Task: estimate the r²SCAN result for the (11-20) surface of In2Al2NP3 (space group P3m1) (9.6 Å film).
Answer: mean distance to the nearest neighbour 2.264 Å, distance between the film's outermost nuclei 8.760 Å and shortest distance between two atoms 2.054 Å

Q: What does r²SCAN give for the (110) ZrRhAu surface (space group No. 107) (12.1 Å slab)?
A: The mean distance to the nearest neighbour is 2.678 Å, the distance between the film's outermost nuclei is 9.900 Å and the shortest distance between two atoms is 2.579 Å.

Q: What does r²SCAN give for Sc$_{4}$InAl (space group No. 187) (shear strain of +3% between the [0001] and [1-100] directions)?
A: The mean distance to the nearest neighbour is 2.922 Å, the shortest distance from Sc to its first shell of neighbours is 2.865 Å and the longest distance from Sc to its first shell of neighbours is 3.324 Å.

Q: What does r²SCAN give for MgHg4Se2Te3 (space group R3m) (on the lattice of CdHg4Se2Te3)?
A: The mean distance to the nearest neighbour is 2.752 Å and the mean distance from the Mg site to its 4 nearest neighbours is 2.790 Å.

Q: What does GGA-PBEsol give for a (10-10) film of YZn2Ga (about 7 Å thick (on the ordered crystal's own axes), with La for the outermost Y)?
A: The mean distance to the nearest neighbour is 2.691 Å, the height between the outermost atoms is 6.131 Å and the distance from a replaced site to the nearest atom of the rest of the film is 2.958 Å.

Q: What does r2SCAN+D3(BJ) give for SO3 (space group P21/c) (+2.25% shear strain between [001] and [010])?
A: The mean distance to the nearest neighbour is 1.458 Å, the shortest distance from O to its first shell of neighbours is 1.401 Å and the longest distance from O to its first shell of neighbours is 1.630 Å.

Task: estimate the HSE06+D3 result for LiYCl$_{4}$ (space group No. 12) (ε = +2% along [010], all other strain components zero).
Answer: mean distance to the nearest neighbour 2.617 Å, shortest distance from Li to its first shell of neighbours 2.628 Å and longest distance from Li to its first shell of neighbours 2.670 Å

Q: What does GGA-PBEsol give for the (110) FeIr$_{2}$Ni$_{8}$ surface (space group No. 12) (6.8 Å slab)?
A: The mean distance to the nearest neighbour is 2.413 Å, the distance between the film's outermost nuclei is 6.184 Å and the shortest distance between two atoms is 2.374 Å.

Q: What does r²SCAN give for the (0001) surface of YZr3 (space group P63/mmc) (10.4 Å film)?
A: The mean distance to the nearest neighbour is 3.073 Å, the distance between the film's outermost nuclei is 8.549 Å and the shortest distance between two atoms is 2.999 Å.

Task: estimate the r²SCAN result for RhNiCuSn (space group No. 216) (lattice fixed to that of RhNiCuGa).
Answer: mean distance to the nearest neighbour 2.517 Å and mean distance from the Sn site to its 8 nearest neighbours 2.517 Å

Task: estimate the r²SCAN result for Pd$_{4}$Se (space group No. 114) (-3% biaxial (001) strain at constant perpendicular cell length).
Answer: mean distance to the nearest neighbour 2.416 Å, shortest distance from Se to its first shell of neighbours 2.416 Å and longest distance from Se to its first shell of neighbours 2.478 Å

Q: What does r²SCAN give for CaCo$_{2}$Ga$_{2}$ (space group No. 139) (lattice fixed to that of CaCo$_{2}$Si$_{2}$)?
A: The mean distance to the nearest neighbour is 2.426 Å and the mean distance from the Ga site to its 4 nearest neighbours is 2.280 Å.

Q: What does GGA-PBEsol give for AuGeSb (space group No. 156) (lattice fixed to that of AuGeAs)?
A: The mean distance to the nearest neighbour is 2.589 Å and the mean distance from the Sb site to its 6 nearest neighbours is 2.727 Å.

Q: What does r2SCAN+rVV10 give for SnCdSe$_{2}$ (space group No. 59) (lattice fixed to that of SnZnSe$_{2}$)?
A: The mean distance to the nearest neighbour is 2.693 Å and the mean distance from the Cd site to its 4 nearest neighbours is 2.693 Å.

Q: What does r²SCAN give for Mg$_{6}$AgGa$_{2}$ (space group No. 189) (lattice fixed to that of Mg$_{6}$CuGa$_{2}$)?
A: The mean distance to the nearest neighbour is 2.810 Å and the mean distance from the Ag site to its 11 nearest neighbours is 2.889 Å.

Q: What does r²SCAN give for the (100) YPt$_{2}$Si surface (space group No. 62) (7.3 Å slab)?
A: The mean distance to the nearest neighbour is 2.547 Å, the distance between the film's outermost nuclei is 5.858 Å and the shortest distance between two atoms is 2.405 Å.

Q: What does r²SCAN give for the (100) surface of YPtZnAl2 (space group I4mm) (8.2 Å film)?
A: The mean distance to the nearest neighbour is 2.576 Å, the distance between the film's outermost nuclei is 6.385 Å and the shortest distance between two atoms is 2.430 Å.

Q: What does r²SCAN give for the (11-20) Pt$_{2}$NiCu$_{5}$ surface (space group No. 160) (6.6 Å slab)?
A: The mean distance to the nearest neighbour is 2.460 Å, the distance between the film's outermost nuclei is 5.346 Å and the shortest distance between two atoms is 2.403 Å.

Task: estimate the r²SCAN result for LaAlGe (space group I41md) (on the lattice of LaNiGe).
Answer: mean distance to the nearest neighbour 2.647 Å and mean distance from the Al site to its 3 nearest neighbours 2.406 Å

Task: estimate the r²SCAN result for BaAu$_{2}$ (space group No. 74) (lattice fixed to that of BaHg$_{2}$).
Answer: mean distance to the nearest neighbour 3.192 Å and mean distance from the Au site to its 10 nearest neighbours 3.473 Å

Q: What does r²SCAN give for the (10-10) Ag$_{2}$V$_{3}$S$_{6}$Se surface (space group No. 189) (4.7 Å slab)?
A: The mean distance to the nearest neighbour is 2.297 Å, the distance between the film's outermost nuclei is 3.616 Å and the shortest distance between two atoms is 2.164 Å.

Q: What does r²SCAN give for GaSbO$_{4}$ (space group No. 12) (shear strain of +1.5% between the [010] and [001] directions)?
A: The mean distance to the nearest neighbour is 1.903 Å, the shortest distance from Ga to its first shell of neighbours is 1.819 Å and the longest distance from Ga to its first shell of neighbours is 2.228 Å.

Task: estimate the HSE result for the (110) FrZnI$_{3}$ surface (space group No. 36) (14.5 Å slab).
Answer: mean distance to the nearest neighbour 2.872 Å, distance between the film's outermost nuclei 13.52 Å and shortest distance between two atoms 2.561 Å